Calculated properties

r²SCAN gives YAgSb2 (space group P4/nmm) an energy above the convex hull of 0.0 meV atom⁻¹, an atomization energy per atom of 3.72 eV atom⁻¹, a D(EF) of 0.27 per eV per atom, a band value of the electronic specific heat coefficient of 2.52 mJ/(mol K²), a calculated density of 7.43 g/cm^3 and a heat of formation with spin-orbit effects included of -0.706 eV atom⁻¹.